| compound | space group | system | theory | remark | result |
|---|---|---|---|---|---|
| TlFeI3 | Pnma | - | r2SCAN+U+rVV10 | - | first-order pressure coefficient of the electronic gap -102 meV/GPa; calculated change in band gap per unit volumetric strain 2.40 eV; calculated a_V (lowest direct gap) 2.34 eV; logarithmic volume derivative of the magnetic moment 0.03; bulk modulus of elasticity 23.6 GPa |
| ZnIn2TeS3 | P1 | - | hybrid DFT (HSE06) | - | calculated E_g (direct) 2.02 eV; calculated fundamental gap including spin–orbit effects 1.97 eV; calculated min. direct gap (incl. SOC) 1.97 eV |
| Nd2Ti2O7 | P21 | - | PBEsol+DMFT at 600 K | 4f levels left out | spectral weight on magnetic ions normalised to the total at the poorer edge of the DMFT energy gap, assigned 0 if there is no gap or a broad band sets it 0.00 % |
| Ca3RhGa3 | C2/m | - | DFT (r2SCAN) | - | energy width ΔE of the hyperbolic window 0.00 eV; mean imaginary dielectric constant ε₂ due to interband transitions at wavelengths of 800 to 2500 nm 29 |
| BaNiSi | Cmce | - | DFT (r2SCAN) | - | reflectivity for light of wavelength 450 nm 36 %; reflectivity for light of wavelength 550 nm 46 %; reflectivity for light of wavelength 633 nm 48 %; reflectivity for light of wavelength 650 nm 48 % |
| crystalline Re3Ni on amorphous ZrO2 with 2 O/nm² between them | - | - | r2SCAN with HSE06 band edges | a learned potential made the glass; doubtful | Schottky barrier to the valence band 3.526 eV |
| Sr2AgAuO4 | C2/m | free carriers (electrons) | r2SCAN + spin-orbit coupling | - | Seebeck coefficient α for a doping density of 1e+18/cm³ at 900 K -761 uV/K; Seebeck coefficient α for a doping density of 1e+19/cm³ at 900 K -563 uV/K; Seebeck coefficient α for a doping density of 1e+20/cm³ at 900 K -365 uV/K; Seebeck coefficient α for a doping density of 1e+21/cm³ at 900 K -172 uV/K |
| Ag2PdBr8 | C2/m | - | r2SCAN+rVV10 | - | energy above the convex hull 82 meV per atom; cohesive energy of the solid 2.28 eV per atom; calculated density 4.73 g/cc |
| Y3InC | Pm-3m | hole carriers | r2SCAN + spin-orbit coupling | The undoped crystal's own electrons and holes change the coefficient by 10 μV/K or more up to 10²⁰ per cm³ at 300 K, up to 10²⁰ at 600 K and up to 10²¹ at 900 K, and the second set's often at heavier doping and lower temperature too. Those values, of which some even have their sign reversed, hang on the overlap, and on giving electrons and holes the same relaxation time. r2SCAN can close a real gap. HSE06 gives these bands no gap | maximum S²σ/τ at 300 K 9.0 ×10¹⁰ W/(m K² s); maximum S²σ/τ at 600 K 24 ×10¹⁰ W/(m K² s); maximum S²σ/τ at 900 K 31 ×10¹⁰ W/(m K² s) |
| Sr2NiCuP2 | P-6m2 | - | DFT (PBEsol) | - | heat of formation -0.88 eV per atom |
| BeAl2Se4 | I-4 | - | DFT (r2SCAN) | - | in-plane (ab) hole effective mass 0.76 mₑ; hole effective mass along c 1.3 mₑ |
| K3As2Te4 | C2/c | - | r2SCAN+rVV10 | - | principal component of the electric field gradient at the arsenic site 4.32 ×10²¹ V/m²; η of the EFG at As 0.47; magnitude of the As quadrupole coupling constant 32.5 MHz; highest As NQR frequency 16.8 MHz |
| CaMnIn4S8 | R3m | - | hybrid DFT (HSE06) | - | calculated band gap 0.77 eV |
| Li2SrSiSe4 | I-42m | - | DFT (r2SCAN) | - | calculated density 3.90 g/cc; formation energy with respect to competing phases -22 meV per atom; cohesive energy of the solid 3.86 eV per atom |
| SrBi | P4/mmm | - | r2SCAN+rVV10 | - | distance between the nearest strontium and bismuth atoms 3.56 Å |
| Y4RuCu3 | P4/mmm | - | DFT (r2SCAN) | - | G 39.0 GPa; Young's modulus E 101 GPa; Poisson's ratio σ 0.30; calculated density 6.56 g/cc; bulk modulus of elasticity 82.6 GPa; universal anisotropy factor A_U 0.06 |
| La2Ni3IrAs4 | P-4m2 | - | DFT (r2SCAN) | - | J_s 0.083 T; spin polarization at E_F 18 % |
| Ag2CdSnSeS3 | Cm | Ni_Sn | r2SCAN+rVV10 with HSE06 band edges | further charges may be stable | number of unpaired electrons in the +1 charge state 5; number of unpaired electrons in the 0 charge state 4; number of unpaired electrons in the -1 charge state 3 |
| Ba2MgAs2 | Cmc21 | holes | r2SCAN + spin-orbit coupling | The undoped crystal's own electrons and holes change the coefficient by 10 μV/K or more up to 10¹⁸ per cm³ at 900 K, and the second set's often at heavier doping and lower temperature too. Those values hang on the gap, and on giving electrons and holes the same relaxation time. r2SCAN usually makes a gap too narrow. HSE06 gives these bands a gap of 1.40 eV | maximum S²σ/τ at 300 K 4.3 ×10¹⁰ W/(m K² s); maximum S²σ/τ at 600 K 12 ×10¹⁰ W/(m K² s); maximum S²σ/τ at 900 K 20 ×10¹⁰ W/(m K² s) |
| Ta3N5 | Cmcm | C on Ta's site, site 8f at 0 0.13 0.56 | r2SCAN with HSE06 band edges | - | transition level ε(3+/1-) measured from the VBM 0.87 eV; transition level ε(3+/1-) measured down from the CBM 1.37 eV |
| YScSe2 | R3m | (01-18) face | r2SCAN+rVV10 | - | γ_surf 1.07 J/m2 |
| hexagonal MnBi (10-10)/cubic CrN (100) Schottky contact | - | - | r2SCAN+rVV10 with HSE06 band edges | this method failed a lab check: a barrier's change between two metals on one substrate | Schottky barrier to the conduction band 0.65 eV; Schottky barrier to the valence band 0.97 eV |
| La4ZrAs5 | I4 | - | r2SCAN+rVV10 | - | real part of the dielectric constant at a wavelength of 633 nm 9.6; optical dielectric constant (imaginary part, 633 nm) 11 |
| Np3ZrP4 | Cmmm | - | DFT (r2SCAN) | - | resistivity–mean free path product along the worst axis 26.9 ×10⁻¹⁶ Ω m²; transport spin polarisation -44 % |